Calculated properties

the study of a defect (r2SCAN+rVV10, against HSE06's band edges, with one trapped carrier's self-interaction removed) gives interstitial H in W2NCl9 (space group P21/c) a defect's formation energy in mid-gap, under the growth that favours it of 0.09 eV.
the study of a defect (r2SCAN, against HSE06's band edges, with one trapped carrier's self-interaction removed) predicts that the Te_S defect in rock-salt MgS (space group Fm-3m) has a defect's formation energy in mid-gap, under the growth that favours it of 1.06 eV.
the study of a defect (r2SCAN, against HSE06's band edges, with one trapped carrier's self-interaction removed) gives interstitial Si in ZnTa2O6 (space group Pbcn) a defect's formation energy in mid-gap, under the growth that favours it of -2.34 eV and an interstitial's formation energy in mid-gap, from its element of -4.39 eV.
the study of a defect (r2SCAN+rVV10, against HSE06's band edges) gives the H_i defect in cinnabar-type HgSe a defect's formation energy in mid-gap, under the growth that favours it of 1.16 eV and a formation energy of interstitial H⁺ at the valence-band top of 0.45 eV.
the study of a defect (r2SCAN, against HSE06's band edges) gives Bi on Ge's site in chalcopyrite ZnGeP2 (space group I-42d) a defect's formation energy in mid-gap, under the growth that favours it of 2.06 eV.
the study of a defect (r2SCAN+rVV10, against HSE06's band edges) predicts that interstitial H in Cu2AuTaTe4 (space group P-42m) has a defect's formation energy in mid-gap, under the growth that favours it of 1.72 eV.